Computed values

r2SCAN meta-GGA gives Nb5Pd2B12 (Immm) a volume of the conventional unit cell of 359.5 Å³, a number of atoms in the cell of 38 and a volume per atom of 9.460 Å³. PET-OMat-S (machine-learned potential) gives Hg2TlAlCl4 (Cm) (remark: doubtful: it relaxed to a cell whose proportions differ from the given one's by over 8%) a volume of the conventional unit cell (Z = 2) of 609.8 Å³ and a volume per atom of 38.11 Å³. optB86b-vdW predicts that half-Heusler HfRhSb has a volume of the conventional unit cell of 245.2 Å³ and a number of atoms in the cell of 12. DFT-LDA predicts that Tl4O3 (P21/m) has a volume of the conventional unit cell (Z = 2) of 260.1 Å³ and a volume per atom of 18.58 Å³. rev-vdW-DF2 predicts that La3BiAs2 (Immm) has a volume of the conventional unit cell (Z = 2) of 383.2 Å³. rVV10 predicts that ZrIr7 (Fm-3m) has a volume of the conventional unit cell of 495.2 Å³, a number of atoms in the cell of 32 and a volume per atom of 15.47 Å³. PET-MAD-S 1.6 (machine-learned potential) gives rhombohedral GeTe a volume of the conventional unit cell (hexagonal axes, Z = 3) of 167.0 Å³. optB88-vdW gives galena (PbS) a volume of the conventional unit cell of 219.9 Å³, a number of formula units Z of 4 and a volume per atom of 27.49 Å³. SG4 predicts that Nb6WZn (I4/mmm) has a volume of the conventional unit cell of 270.8 Å³ and a number of atoms in the cell of 16. r2SCAN+rVV10 predicts that TlYCl4 (P2/c) has a volume of the conventional unit cell of 363.6 Å³ and a number of atoms in the cell of 12. SCAN+rVV10 gives LaAuZnSb2 (P3m1) a volume of the conventional unit cell of 134.3 Å³, a number of formula units Z of 1 and a volume per atom of 26.85 Å³. r2SCAN+D4 gives LiAu2BiCl6 (R-3) a volume of the conventional unit cell (hexagonal axes, 30 atoms) of 720.3 Å³. MACE-MPA-0 (machine-learned potential) predicts that In2Sc3Ga2N7 (I4mm) has a volume of the conventional unit cell (Z = 2) of 324.0 Å³. r2SCAN meta-GGA predicts that VInBiF6 (P3) (remark: doubtful: two programs disagree under PBEsol) has a volume of the conventional unit cell of 146.3 Å³ and a number of formula units Z of 1. r2SCAN meta-GGA gives InGa4As2Sb3 (I-4m2) a volume of the conventional unit cell (20 atoms) of 550.0 Å³ and a volume per atom of 27.50 Å³. DFT-LDA predicts that Li (Im-3m) has a volume of the conventional unit cell of 37.51 Å³ and a number of atoms in the cell of 2.